| formula | symmetry | case | method | remark | result |
|---|---|---|---|---|---|
| tetragonal RuPtGa2 | P4/mmm | - | HSE06 | - | lowest optical phonon at the zone centre (negative if imaginary) 110.0 cm⁻¹ |
| orthorhombic LaGaOS2 | Pbcm | V_O defect | DD-RSH-CAM | further charges may be stable | transition level above valence band (0/-2) 3.08 eV; transition level below conduction band (0/-2) 0.34 eV |
| tetragonal CrRuAl3 | P4/nmm | - | r2SCAN | - | formation energy -0.49 eV/atom |
| half-Heusler NbRuSb | - | V_Ru defect, Δμ at the growth limit of lowest defect ΔH_f | r2SCAN with HSE06 band edges | - | formation energy with Fermi level at valence band top (charge +2) 0.79 eV; formation energy with Fermi level at valence band top (charge +1) 1.79 eV; formation energy with Fermi level at valence band top (charge 0) 2.81 eV |
| monoclinic Pd2GaAl8 | C2/m | - | r2SCAN | - | bulk modulus 105 GPa |
| tetragonal PbBiO2At | I4mm | - | r2SCAN shifted to the HSE06 gap | - | refractive index at long wavelengths 2.65; electronic permittivity 7.03; refractive index at 589 nm 2.94; birefringence at long wavelengths 0.151; birefringence at 589 nm 0.292; onset of direct absorption at 1 per μm 2.39 eV |
| monoclinic TlUVO6 | C2 | - | HSE06 | - | calculated least direct gap 3.88 eV; calculated band gap with spin-orbit coupling 3.58 eV; calculated least direct gap with spin-orbit coupling 3.61 eV |
| monoclinic Ag2CdSiSeS3(110) surface | Cm | outermost layer half a layer of Cd, subsurface S, from the bulk band edges | HSE06 | - | surface ionization energy 6.10 eV |